Calculated properties

triclinic (C2H8N)2(Br2)Br2 (space group P-1) | r²SCAN+D4 | cell volume V (26 atoms): 308.9 Å³ | volume per atom: 11.88 Å³
Ga3AlP2As2 (space group R3m) | SG4 | unit cell volume (hexagonal axes): 510.9 Å³ | number of atoms in the cell: 24
Ti3VFe4 (space group P4/mmm) | DFT (PBEsol) | volume of the conventional unit cell (8 atoms): 97.10 Å³
cubic platinum palladium silver antimonide (PtPdAgSb) (space group F-43m) | DFT (PBEsol) | volume of the unit cell (Z = 4): 269.1 Å³
rhombohedral Mn-Fe-Co compound MnFe3Co3 (space group R3m) | MACE-MPA-0 (machine-learned potential) | unit cell volume (hexagonal axes): 234.2 Å³ | number of formula units Z: 3
orthorhombic SnSrO3 (space group Pnma) | DFT (r2SCAN) | cell volume V (Z = 4): 265.2 Å³
monoclinic lithium silver bismuth iodide (LiAgBi2I8) (space group C2/m) | PET-MAD-S 1.6+D3(BJ) (machine-learned potential) | volume of the conventional unit cell (24 atoms): 894.8 Å³
Cu2Ta2Re2O11Te2 (space group I4/mmm) | DFT (r2SCAN) | unit-cell volume (38 atoms): 625.9 Å³ | volume per atom: 16.47 Å³
SrMg5In2 (space group Immm) | DFT (r2SCAN) | unit cell volume (16 atoms): 426.7 Å³
cubic nickel antimonide (NiSb3) (space group Im-3) | DFT (PBE) | unit-cell volume: 792.8 Å³ | number of formula units Z: 8 | volume per atom: 24.77 Å³
tetragonal nickel tantalum oxide (NiTa2O6) (space group P42/mnm) | rev-vdW-DF2 | volume of the conventional unit cell (Z = 2): 204.8 Å³
tetragonal Al-Sn compound Al3Sn (space group I4/mmm) | PET-OMat-S (machine-learned potential) | unit cell volume: 157.9 Å³ | number of formula units Z: 2
orthorhombic BaBr2 (space group Pnma) | r²SCAN+rVV10 | cell volume V (Z = 4): 402.8 Å³ | volume per atom: 33.57 Å³
orthorhombic AlGaPSb (space group Pmm2) | DFT (PBE) | unit cell volume: 100.8 Å³ | number of formula units Z: 1
trigonal In4Te2Se3 (space group P-3m1) | rev-vdW-DF2 | cell volume: 247.5 Å³ | number of atoms in the cell: 9
orthorhombic AlBP2 (space group Amm2) | PBE+D3(BJ) | cell volume V (24 atoms): 433.3 Å³